Simulation summary

r²SCAN predicts that Li3AgH4 (space group Pmn21) has a mean electron effective mass of 0.46 m_e.
r2SCAN+rVV10 predicts that PtIr2(NH3)10Cl10 (space group C2/m) has a mean electron effective mass of 0.62 m_e.
r²SCAN predicts that Ga3AlAsSb3 (space group Pmm2) has a mean electron effective mass of 0.13 m_e.
HSE gives AlB4N5 (space group I-4) (+3% uniaxial strain along [001]) a mean electron effective mass of 0.40 m_e.
r²SCAN predicts that Ca6Si2O (space group Fm-3m) has a mean electron effective mass of 0.17 m_e.
r2SCAN+rVV10 predicts that RbSH·H2O (space group Cmc21) has a mean electron effective mass of 0.42 m_e.
r²SCAN gives (H3O)BePO4 (space group Pna21) a mean electron effective mass of 0.55 m_e.
LDA predicts that CsKLi4AsP (space group Pmm2) has a mean electron effective mass of 0.27 m_e.
r²SCAN predicts that KNaCu2Se2 (space group P-3m1) has a mean electron effective mass of 0.10 m_e.
r2SCAN+rVV10 predicts that C2H3N3S (space group P21/c) has a mean electron effective mass of 4.90 m_e.
r2SCAN+rVV10 predicts that Na3GeSe3 (space group P21/c) has a mean electron effective mass of 0.95 m_e.
r2SCAN+rVV10 gives RbSiH (space group P21/m) a mean electron effective mass of 0.30 m_e.
r²SCAN gives CsS2O4 (space group P21/c) a mean electron effective mass of 17.00 m_e.
r2SCAN+D3(BJ) predicts that C13H10N4O5 (space group C2) (+3% biaxial strain in the (010) plane, other dimensions held) has a mean electron effective mass of 4.27 m_e.
r2SCAN+rVV10 gives HgC12N6H8Br2 (space group P-1) a mean electron effective mass of 3.10 m_e.
r2SCAN+rVV10 predicts that TlPbNpBr6 (space group Cc) has a mean electron effective mass of 27.00 m_e.
r2SCAN+U predicts that CoFeAlO4 (space group P41) has a mean electron effective mass of 14.00 m_e.
TASK gives Tl2PdCl3Br (space group Amm2) a mean electron effective mass of 1.29 m_e.
r²SCAN gives Ca2AgWO6 (space group P1) a mean electron effective mass of 3.70 m_e.
r²SCAN predicts that GdCuW2O8 (space group P-1) has a mean electron effective mass of 4.50 m_e.
r²SCAN gives AgWO4 (space group P2/c) a mean electron effective mass of 2.80 m_e.
GGA-PBEsol gives Cd2Ge3O8 (space group C2/m) (-1.2% uniaxial strain along [100]) a mean electron effective mass of 0.24 m_e.
r2SCAN+rVV10 gives C30H35N3O4 (space group P1) a mean electron effective mass of 7.40 m_e.
r²SCAN gives rubidium arsenate (space group Pnma) a mean electron effective mass of 0.46 m_e.